Simulation summary

Zn2SnSeSCl4 (space group Pmm2) / r²SCAN+rVV10 / unit-cell volume: 227.1 Å³ / number of formula units Z: 1 / volume per atom: 25.23 Å³
Ta₃Mo₃Co₇ (space group #160) / r2SCAN meta-GGA / unit cell volume (hexagonal axes): 501.5 Å³ / number of formula units Z: 3
VPtAl (space group F-43m) / DFT (PBEsol) / cell volume V: 198.1 Å³ / number of formula units Z: 4
ordered Co₂FeSi₀.₇₅Ge₀.₂₅ (space group #123) / r2SCAN meta-GGA / volume of the conventional unit cell: 178.1 Å³ / number of atoms in the cell: 16
rutile SnO2 (space group P42/mnm) / DFT (PBEsol) / volume of the unit cell: 72.70 Å³ / number of atoms in the cell: 6 / volume per atom: 12.12 Å³
Mg₂Ge₃ (space group #12) / HISS / volume of the conventional unit cell: 193.1 Å³ / number of atoms in the cell: 10
LiMgHgSb (space group #216) / PET-OMat-S (machine-learned potential) / cell volume: 354.6 Å³ / number of atoms in the cell: 16
Li₆AlP₃ (space group #44) / LAK / unit cell volume: 302.6 Å³ / number of atoms in the cell: 20 / volume per atom: 15.13 Å³
MgCrRh₂ (space group #123) / r2SCAN meta-GGA / conventional cell volume: 56.76 Å³ / number of atoms in the cell: 4
HfTiBS (space group R3m) / DFT (PBEsol) / unit-cell volume (hexagonal axes, Z = 3): 170.1 Å³
Sc₂CoIn (space group #123) / DFT (PBEsol) / cell volume V (4 atoms): 72.84 Å³
Hf3GeO8 (space group P-4m2) / DFT (PBEsol) / cell volume V: 128.8 Å³ / number of formula units Z: 1
ordered InI₀.₇₅Cl₀.₂₅ (space group #6) / r²SCAN+rVV10 / cell volume: 274.5 Å³ / number of atoms in the cell: 8 / volume per atom: 34.31 Å³
K₂Pt₃SnSe₆ (space group #164) / r2SCAN meta-GGA / unit cell volume (Z = 1): 327.4 Å³ / volume per atom: 27.28 Å³
BaNdMn₂O₅ (space group #123) / r2SCAN meta-GGA / conventional cell volume: 120.1 Å³ / number of formula units Z: 1
Rb₂Cu₂ZrTe₄ (space group #21) / r²SCAN+rVV10 / cell volume: 562.0 Å³ / number of atoms in the cell: 18
ordered In₀.₅Ga₀.₅P₀.₇₅As₀.₂₅ (space group #25) / DFT (PBEsol) / volume of the unit cell: 186.2 Å³ / number of atoms in the cell: 8
ordered CdSnS₀.₅Se₁.₅ (space group #156) / rMS-RPBEl / cell volume V: 259.8 Å³ / number of atoms in the cell: 8 / volume per atom: 32.48 Å³
AgInF4 (space group P21/c) / r2SCAN meta-GGA / conventional cell volume (12 atoms): 175.7 Å³
SrGaGe (space group #156) / r2SCAN meta-GGA / conventional cell volume: 74.88 Å³ / number of atoms in the cell: 3
Y2TiMoO8 (space group I-4) / CHGNet 0.3.0+D3(BJ) (machine-learned potential) / unit cell volume (24 atoms): 295.2 Å³
BaNiSi2 (space group R-3m) / r2SCAN meta-GGA / volume of the conventional unit cell (hexagonal axes, 12 atoms): 246.8 Å³
Kr (space group #225) / PET-MAD-S 1.6+D3(BJ) (machine-learned potential) / volume of the conventional unit cell: 188.5 Å³ / number of atoms in the cell: 4
Sc2Si (space group Pnma) / optB86b-vdW / cell volume (Z = 4): 230.5 Å³
La₂ZnGa (space group #25) / HSE06 hybrid DFT / conventional cell volume: 107.5 Å³ / number of formula units Z: 1 / volume per atom: 26.88 Å³
Nb₈Co₁₂GaSiGe₂ (space group #156) / DFT (PBEsol) / unit-cell volume (Z = 1): 304.0 Å³
Sc₂InYN₄ (space group #10) / PET-OMat-S (machine-learned potential) / unit cell volume: 101.7 Å³ / number of atoms in the cell: 8
PdCuAl (space group #63) / r2SCAN meta-GGA / conventional cell volume: 159.7 Å³ / number of formula units Z: 4
TiMo₂WGe₈ (space group #6) / DFT (PBEsol) / volume of the conventional unit cell: 188.3 Å³ / number of atoms in the cell: 12
ordered Mg₀.₅Zn₀.₅Se (space group #123) / DFT (PBEsol) / unit cell volume (4 atoms): 79.35 Å³
NaMoTl2F6 (space group Fm-3m) / DFT (PBEsol) / cell volume V (Z = 4): 630.8 Å³ / volume per atom: 15.77 Å³
InAsO₄ (space group #65) / r2SCAN meta-GGA / cell volume: 132.0 Å³ / number of formula units Z: 2